{"compound": "Si₃O₃N₂", "space_group": "Cc, No. 9", "method": "r2SCAN", "V/N [Å³/atom]": 12}
{"compound": "Ta₆CrRu₃ intermetallic", "space_group": "P2₁/m, No. 11", "method": "r2SCAN", "Ta-5d N(EF) per eV per Ta atom": 0.25, "Cr-3d N(EF) per eV per Cr atom": 0.51, "Ru-4d N(EF) per eV per Ru atom": 0.23}
{"compound": "Mg₂HfO₄ (magnesium hafnium oxide)", "space_group": "C2/m, No. 12", "system": "N substitutional on O, 4i site at (0.45, 0, 0.21)", "method": "r2SCAN with HSE06 band edges", "no-phonon line energy for electron trapping by the defect in charge state 0 [eV]": 3.13, "reorganisation energy λ for electron capture by a centre of charge 0 [eV]": 1.57, "average phonon energy for electron capture in charge state 0 [meV]": 53, "lower bound on the electron–phonon coupling strength (Huang–Rhys S) for electron capture at defect charge 0": 29.8, "classical barrier for nonradiative electron capture in the 0 charge state [eV]": 0.39, "luminescence band maximum for radiative capture of an electron by the defect with charge 0 [eV]": 1.56}
{"compound": "MgAgO₂ (magnesium silver oxide)", "space_group": "Cmmm, No. 65", "method": "MACE-MPA-0 (machine-learned potential)", "K0 [GPa]": 138}
{"compound": "ZnInGa₅ intermetallic", "space_group": "P4/mmm, No. 123", "method": "r2SCAN", "number of 3d electrons per zinc atom in filled states": 9.9, "centroid of the occupied Zn 3d PDOS (EF = 0) [eV]": -7.90, "number of 5s electrons per indium atom in filled states": 1.1, "centroid of the occupied In 5s PDOS (EF = 0) [eV]": -4.88, "number of 5p electrons per indium atom in filled states": 1.7, "centroid of the occupied In 5p PDOS (EF = 0) [eV]": -4.76}
{"compound": "Cr2SeS2", "space_group": "Immm", "method": "r2SCAN", "V/N [Å³/atom]": 19}
{"compound": "FeRhSi", "space_group": "P4/nmm", "method": "r2SCAN", "Re εr at 633 nm wavelength": 4.2, "Im(ε) at 633 nm": 23}
{"compound": "YLaB₂O₆", "space_group": "P1̄, No. 2", "system": "site: Y", "method": "PBEsol, at the ground state's structure", "Ce(III) 5d level depth below EC (est.) [eV]": 0.76}
{"compound": "SrMnO₄B", "space_group": "Pnma, No. 62", "method": "r2SCAN+U and HSE06", "electronic contribution to the dielectric constant": 3.57, "ionic contribution to the dielectric constant": 7.25, "refractive index (RI)": 1.89, "birefringence Δn": 0.203, "reflectance R (hν < Eg)": 0.095, "αe [Å³ per formula unit]": 9.12}
{"compound": "InOsO4", "space_group": "P21/c", "method": "r2SCAN", "hole effective mass mh* at 13° to the [101̄] axis [mₑ]": 2.0, "hole effective mass along the b axis [mₑ]": 2.1, "hole effective mass mh* at 14° to the [101] axis [mₑ]": 4.2}
{"compound": "CsCuO (cesium copper oxide)", "space_group": "I4/mmm, No. 139", "method": "r2SCAN", "static εr": 8}
{"compound": "BaPtH₄ (barium platinum hydride)", "space_group": "Immm, No. 71", "method": "r2SCAN", "r.m.s. amplitude of vibration of hydrogen parallel to the a axis at 298 K [Å]": 0.222, "rms displacement of H along the b axis at 298 K [Å]": 0.173, "root-mean-square displacement of hydrogen along the c axis at 298 K [Å]": 0.162}